Calculated properties

| crystal | space group | functional | result |
|---|---|---|---|
| InGa3As4 | Cm | HSE06 | unit cell volume 388.2 Å³; number of formula units Z 2 |
| weberite-type Y3TaO7 | C2221 | PET-MAD-S 1.6 (machine-learned potential) | volume of the unit cell 584.5 Å³; number of atoms in the cell 44 |
| WV | Fd-3m | PBEsol | volume of the unit cell 229.3 Å³; number of atoms in the cell 16 |
| TiMoReS6 | P3m1 | r2SCAN+rVV10 | unit cell volume 163.5 Å³; number of formula units Z 1 |
| LiFeHf2O6 | R3 | MACE-MPA-0 (machine-learned potential) | volume of the conventional unit cell (hexagonal axes) 349.7 Å³; number of atoms in the cell 30 |
| B2 ScCu | - | PBE | cell volume V 34.44 Å³; number of formula units Z 1 |
| MgSc2GeO6 | P21/c | PBEsol | unit cell volume (Z = 2) 199.1 Å³; volume per atom 9.956 Å³ |
| WGeSi | I4mm | r2SCAN | unit-cell volume 85.32 Å³; number of formula units Z 2 |
| CuTe | F-43m | PET-MAD-S 1.6 (machine-learned potential) | volume of the unit cell 199.4 Å³; number of atoms in the cell 8 |
| CdPb2ZnO4 | Imm2 | r2SCAN | volume of the unit cell 304.4 Å³; number of formula units Z 2 |
| TiRhCuSn | F-43m | BEEF-vdW | volume of the unit cell (Z = 4) 254.5 Å³ |
| SrHI3O9 | P21/c | PBE | volume of the unit cell (Z = 4) 901.0 Å³ |
| zero-dimensional perovskite Cs4PbBr6 | R-3c | BLYP | unit cell volume (hexagonal axes, 66 atoms) 3264 Å³; volume per atom 49.46 Å³ |
| Na2WO4 | Fd-3m | HSE06 | conventional cell volume 765.5 Å³; number of formula units Z 8 |
| MnPd3Ni4 | I4/mmm | PBEsol | unit cell volume (16 atoms) 197.5 Å³; volume per atom 12.34 Å³ |
| AuLi | P63/mmc | PBE | volume of the conventional unit cell (Z = 2) 76.20 Å³ |
| InGa6Se10 | R32 | r2SCAN+rVV10 | volume of the unit cell (hexagonal axes) 2643 Å³; number of formula units Z 6; volume per atom 25.91 Å³ |
| Zn5Se4Te | R3m | r2SCAN | unit cell volume (hexagonal axes) 716.0 Å³; number of formula units Z 3; volume per atom 23.87 Å³ |
| H8N2IBr | P4mm | SevenNet-l3i5+D3(BJ) (machine-learned potential) | volume of the conventional unit cell 146.0 Å³; number of atoms in the cell 12 |
| AlPO4 | Fddd | r2SCAN | unit cell volume 2001 Å³; number of formula units Z 16 |
| Ti16Ge7OsO48 | P222 | HSE06 | cell volume V (Z = 1) 1423 Å³; volume per atom 19.76 Å³ |
| Zr3ON | C2/m | r2SCAN | volume of the conventional unit cell (Z = 4) 288.6 Å³ |
| Na2Li4MnCl8 | I4/mmm | LDA | cell volume 556.8 Å³; number of formula units Z 2 |
| Tl2MgSe2 | R-3m | r2SCAN+rVV10 | unit cell volume (hexagonal axes, 15 atoms) 411.4 Å³; volume per atom 27.43 Å³ |